DFT results

Al₃Pt₂Ac in C2/m | r2SCAN meta-GGA | conventional cell volume: 707.8 Å³ | number of formula units Z: 6 | volume per atom: 19.66 Å³
ordered Si₀.₅Sn₀.₁₂₅Ge₀.₃₇₅ in P4̄3m | r2SCAN meta-GGA | conventional cell volume (8 atoms): 181.7 Å³
SnAu₄Sr in F4̄3m | AM05 | conventional cell volume: 505.5 Å³ | number of atoms in the cell: 24
Cs2TaCl4I2 in I4/mmm | DFT (PBEsol) | conventional cell volume: 609.9 Å³ | number of atoms in the cell: 18
Co₁₆BeCa₃O₃₂ in P1 | r²SCAN+U | conventional cell volume (52 atoms): 576.7 Å³
Ni₃Pt₂Co₂ in R3̄m | DFT (PBEsol) | conventional cell volume (hexagonal axes, Z = 3): 253.6 Å³
Mo₂NbC₃ in P6̄2c | HSE06 hybrid DFT | conventional cell volume: 126.1 Å³ | number of atoms in the cell: 12
MnZn₃Se₄ in P4̄3m | r2SCAN meta-GGA | conventional cell volume (8 atoms): 186.9 Å³
GaZrSc₂ in P3̄m1 | r2SCAN meta-GGA | conventional cell volume (24 atoms): 505.4 Å³
ordered W₀.₇₅Mo₀.₂₅S₂ in P6̄m2 | GFN1-xTB (tight binding) | conventional cell volume (12 atoms): 205.7 Å³ | volume per atom: 17.14 Å³
ordered Mo₀.₇₅W₀.₂₅O₃ in Cm | r²SCAN+rVV10 | conventional cell volume (32 atoms): 392.8 Å³ | volume per atom: 12.27 Å³
hafnium silicate (HfSiO₄) in P6̄m2 | SevenNet-l3i5+D3(BJ) (machine-learned potential) | conventional cell volume: 278.1 Å³ | number of formula units Z: 2
CuAu-ordered InGaP2 in P-4m2 | r2SCAN meta-GGA | conventional cell volume: 91.56 Å³ | number of formula units Z: 1
CdNH₃I₂ in Cm | optB86b-vdW | conventional cell volume: 287.4 Å³ | number of atoms in the cell: 14
Hf₂V₄C₅ in R3̄m | DFT (PBEsol) | conventional cell volume (hexagonal axes, Z = 3): 369.7 Å³ | volume per atom: 11.20 Å³
B2 MoTa | DFT (PBEsol) | conventional cell volume (Z = 1): 32.65 Å³
ordered GaP₀.₂₅As₀.₇₅ in Amm2 | DFT (PBE) | conventional cell volume: 372.4 Å³ | number of atoms in the cell: 16
CsSbN in C2/m | r2SCAN meta-GGA | conventional cell volume: 440.8 Å³ | number of atoms in the cell: 12 | volume per atom: 36.73 Å³
ZnPt₂Mn in R3̄m | r2SCAN meta-GGA | conventional cell volume (hexagonal axes, Z = 3): 175.1 Å³
AgCoCa₂ in P4/mmm | DFT (PBEsol) | conventional cell volume (4 atoms): 85.38 Å³ | volume per atom: 21.35 Å³
MnLi₂I₄ in Cmmm | r²SCAN+rVV10 | conventional cell volume: 415.8 Å³ | number of atoms in the cell: 14 | volume per atom: 29.70 Å³
Ni₆Zr₂HfMg₃ in Immm | PET-OMat-S (machine-learned potential) | conventional cell volume (Z = 2): 362.0 Å³ | volume per atom: 15.08 Å³
Al₉MoNb₂ in Fmmm | r2SCAN meta-GGA | conventional cell volume: 741.7 Å³ | number of atoms in the cell: 48
LiHfIrGe in F-43m | PET-OMat-S (machine-learned potential) | conventional cell volume: 244.7 Å³ | number of atoms in the cell: 16
Au₈Rh in I4/mmm | r2SCAN meta-GGA | conventional cell volume (18 atoms): 308.2 Å³
barium antimonate (BaSb₂O₆) in P3̄1m | r2SCAN meta-GGA | conventional cell volume: 142.5 Å³ | number of atoms in the cell: 9 | volume per atom: 15.83 Å³
δ-MoN in P63mc | optB88-vdW | conventional cell volume: 163.1 Å³ | number of atoms in the cell: 16
ordered Al₀.₂₅In₀.₇₅P₀.₂₅Sb₀.₆₂₅As₀.₁₂₅ in Cm | PET-OMAD-S (machine-learned potential) | conventional cell volume (32 atoms): 954.4 Å³
Zn₂AgCuRb₂Se₄ in C2/m | DFT-LDA | conventional cell volume: 495.6 Å³ | number of formula units Z: 2 | volume per atom: 24.78 Å³
GaCuPtNi in Pmmm | r2SCAN meta-GGA | conventional cell volume (Z = 1): 50.92 Å³
CrV₅ in P4/mmm | r²SCAN+rVV10 | conventional cell volume: 76.79 Å³ | number of formula units Z: 1
LiMn2O2(AsO4) in P-1 | r²SCAN+U | conventional cell volume: 216.2 Å³ | number of formula units Z: 2 | volume per atom: 10.81 Å³